## Cl<sub>5</sub>Co<sub>2</sub> (#12)
r2SCAN+U+rVV10 results
conventional cell volume: 584.9 Å³
number of formula units Z: 4

## Mg<sub>3</sub>S<sub>2</sub>SeTeZn (#6)
r²SCAN results
conventional cell volume: 200.9 Å³
number of formula units Z: 1

## BiO<sub>7</sub>SbTe<sub>2</sub> (#5)
MACE-MPA-0+D3(BJ) (machine-learned potential) results
conventional cell volume (22 atoms): 347.6 Å³

## Al<sub>3</sub>Pd<sub>4</sub>Zn (#146)
r²SCAN results
conventional cell volume (hexagonal axes, 24 atoms): 345.4 Å³

## Ag<sub>2</sub>NiSn (#59)
GGA-PBEsol results
conventional cell volume: 129.1 Å³
number of atoms in the cell: 8

## zircon gadolinium vanadate
r²SCAN results
conventional cell volume (Z = 4): 330.0 Å³
volume per atom: 13.75 Å³

## YGaN2 (P3m1)
vdW-DF-cx results
conventional cell volume: 58.86 Å³
number of atoms in the cell: 4

## Ag<sub>4</sub>Au<sub>5</sub>Cu<sub>6</sub> (#146)
EAM (force field) results
conventional cell volume (hexagonal axes): 735.1 Å³
number of formula units Z: 3

## Na2SnGeCl6 (R3)
LDA results
conventional cell volume (hexagonal axes): 749.1 Å³
number of formula units Z: 3
volume per atom: 24.97 Å³

## antimony triselenide (Sb<sub>2</sub>Se<sub>3</sub>) (#62)
PBE+D3(BJ) results
conventional cell volume (20 atoms): 525.5 Å³
volume per atom: 26.27 Å³

## S<sub>2</sub>TeZn<sub>3</sub> (#156)
optB88-vdW results
conventional cell volume (Z = 1): 136.7 Å³
volume per atom: 22.79 Å³

## Ni3SnP2 (Cmc21)
r²SCAN results
conventional cell volume: 329.8 Å³
number of formula units Z: 4

## CoO<sub>5</sub>ScZr (#4)
r2SCAN+U results
conventional cell volume: 205.9 Å³
number of formula units Z: 2

## NaO<sub>2</sub>Rh (#160)
GGA-PBEsol results
conventional cell volume (hexagonal axes, 12 atoms): 132.3 Å³

## GeSc<sub>3</sub>Zn<sub>2</sub> (#164)
AM05 results
conventional cell volume: 107.5 Å³
number of formula units Z: 1

## Al<sub>3</sub>As<sub>3</sub>B<sub>3</sub>Bi<sub>2</sub>Sb (#8)
GGA-PBE results
conventional cell volume: 529.6 Å³
number of formula units Z: 2
volume per atom: 22.07 Å³

## Al<sub>2</sub>CuTi (#166)
PET-OMAD-S (machine-learned potential) results
conventional cell volume (hexagonal axes, Z = 6): 356.8 Å³

## AlB2-type HfB2 (P6/mmm)
GGA-PBEsol results
conventional cell volume (3 atoms): 29.32 Å³

## Er<sub>3</sub>NiSi<sub>3</sub> (#12)
GGA-PBE results
conventional cell volume (28 atoms): 536.5 Å³

## Al<sub>3</sub>Cs<sub>4</sub>NiO<sub>8</sub> (#81)
r²SCAN results
conventional cell volume (Z = 1): 273.3 Å³

## Ag<sub>3</sub>HfKSe<sub>4</sub> (#215)
HSE06 results
conventional cell volume (Z = 1): 277.2 Å³

## Mn<sub>2</sub>Mo<sub>3</sub> (#123)
GGA-PBEsol results
conventional cell volume (Z = 2): 134.5 Å³

## O<sub>6</sub>PbSnTi<sub>2</sub> (#123)
MACE-MPA-0 (machine-learned potential) results
conventional cell volume: 124.2 Å³
number of formula units Z: 1

## bct tin (#139)
PET-MAD-S 1.6 (machine-learned potential) results
remark: doubtful: it relaxed to a cell whose proportions differ from the given one's by over 8%
conventional cell volume: 53.51 Å³
number of atoms in the cell: 2
volume per atom: 26.75 Å³

## AlGe<sub>3</sub>O<sub>8</sub> (#65)
r2SCAN+rVV10 results
conventional cell volume: 221.8 Å³
number of formula units Z: 2

## Sc3P2S (P63/mmc)
r²SCAN results
conventional cell volume: 445.2 Å³
number of formula units Z: 4

## AlB2-type vanadium diboride (#191)
SevenNet-0 (machine-learned potential) results
conventional cell volume: 23.59 Å³
number of formula units Z: 1

## CaBiSbB2O7 (R3)
r²SCAN results
conventional cell volume (hexagonal axes, Z = 3): 455.1 Å³

## B<sub>4</sub>Ir<sub>2</sub>Rh<sub>3</sub>Y<sub>2</sub> (#69)
r²SCAN results
conventional cell volume: 597.5 Å³
number of atoms in the cell: 44
volume per atom: 13.58 Å³

## AuAlSe2O8 (C2/m)
r²SCAN results
conventional cell volume: 356.5 Å³
number of atoms in the cell: 24

## CoFeNi (#12)
MEAM (force field) results
conventional cell volume: 135.8 Å³
number of atoms in the cell: 12
volume per atom: 11.32 Å³

## GeSi<sub>3</sub>VW (#38)
HSE06 results
conventional cell volume (Z = 2): 160.3 Å³